Simulation summary

Compound  Space group  Method  Result
SrPt2Au10  Fmmm  DFT (r2SCAN)  Pt–Au nearest-neighbor distance 2.73 Å; shortest Au–Au distance 2.75 Å; Sr–Au nearest-neighbor distance 3.20 Å
CaTiO3  P4mm  DFT (r2SCAN)  Ti–O nearest-neighbor distance 1.79 Å; Ca–O nearest-neighbor distance 2.43 Å
Ta5Tc3  P4/mmm  DFT (r2SCAN)  Ta–Tc nearest-neighbor distance 2.74 Å
NiRe2O8·4H2O  P-1  r²SCAN+U+rVV10  O–H nearest-neighbor distance 0.97 Å; Re–O nearest-neighbor distance 1.72 Å; Ni–O nearest-neighbor distance 2.03 Å
Cs2AgLuF6  Fm-3m  DFT (r2SCAN)  Lu–F nearest-neighbor distance 2.13 Å; Ag–F nearest-neighbor distance 2.45 Å; Cs–F nearest-neighbor distance 3.24 Å
Mn2Co4Sn2C  I4/mmm  DFT (r2SCAN)  Co–C nearest-neighbor distance 1.92 Å; Mn–C nearest-neighbor distance 2.04 Å; Co–Sn nearest-neighbor distance 2.67 Å
tetragonal MoO2  -  r²SCAN+U  Mo–O nearest-neighbor distance 2.00 Å
Y2TiMoO8  I-4  DFT (r2SCAN)  Mo–O nearest-neighbor distance 1.78 Å; Ti–O nearest-neighbor distance 1.85 Å; Y–O nearest-neighbor distance 2.33 Å
Hf2Mn2Ga  P4/mbm  DFT (r2SCAN)  shortest Mn–Mn distance 2.52 Å; Hf–Mn nearest-neighbor distance 2.67 Å; Mn–Ga nearest-neighbor distance 2.68 Å
LaPtAg  Cmcm  DFT (r2SCAN)  shortest Pt–Pt distance 2.82 Å; Pt–Ag nearest-neighbor distance 2.85 Å; La–Pt nearest-neighbor distance 2.96 Å
ZnO  P6_3mc  DFT (r2SCAN)  Zn–O nearest-neighbor distance 1.97 Å
PdAl3  Pnma  DFT (r2SCAN)  Pd–Al nearest-neighbor distance 2.53 Å
RbYZnBr6  P312  r²SCAN+rVV10  Zn–Br nearest-neighbor distance 2.63 Å; Y–Br nearest-neighbor distance 2.79 Å; Rb–Br nearest-neighbor distance 3.37 Å
β-Mn2V2O7  -  r²SCAN+U  V–O nearest-neighbor distance 1.71 Å; Mn–O nearest-neighbor distance 2.10 Å
Na2LiScF6  P21/c  DFT (r2SCAN)  Sc–F nearest-neighbor distance 2.01 Å; Li–F nearest-neighbor distance 2.03 Å; Na–F nearest-neighbor distance 2.27 Å
HfNbNiGe2  C2/m  DFT (r2SCAN)  Ni–Ge nearest-neighbor distance 2.28 Å; Nb–Ge nearest-neighbor distance 2.66 Å; Hf–Ge nearest-neighbor distance 2.70 Å
VCr2Ga  Ama2  DFT (r2SCAN)  V–Cr nearest-neighbor distance 2.39 Å; shortest Cr–Cr distance 2.42 Å; V–Ga nearest-neighbor distance 2.66 Å
Cs3Ca2MgCl9  P-3m1  r²SCAN+rVV10  Mg–Cl nearest-neighbor distance 2.50 Å; Ca–Cl nearest-neighbor distance 2.68 Å; Cs–Cl nearest-neighbor distance 3.71 Å
Pd5Au4Zn  P4/mmm  DFT (r2SCAN)  Pd–Zn nearest-neighbor distance 2.58 Å; Pd–Au nearest-neighbor distance 2.81 Å
Ti4WPd3  P4/mmm  DFT (r2SCAN)  Ti–W nearest-neighbor distance 2.68 Å; Ti–Pd nearest-neighbor distance 2.74 Å
YPtGa2Al4  P4/mmm  DFT (r2SCAN)  shortest Ga–Ga distance 2.40 Å; Pt–Al nearest-neighbor distance 2.53 Å; Y–Ga nearest-neighbor distance 3.18 Å
Cs2LaNp3O12  R-3m  DFT (r2SCAN)  Np–O nearest-neighbor distance 1.92 Å; La–O nearest-neighbor distance 2.43 Å; Cs–O nearest-neighbor distance 3.31 Å
Rb2Lu2(Te4O10)(TeO3)2  P-1  DFT (r2SCAN)  Te–O nearest-neighbor distance 1.86 Å; Lu–O nearest-neighbor distance 2.18 Å; Rb–O nearest-neighbor distance 2.88 Å
Lu5Re2O12  C2/m  DFT (r2SCAN)  Re–O nearest-neighbor distance 1.94 Å; Lu–O nearest-neighbor distance 2.14 Å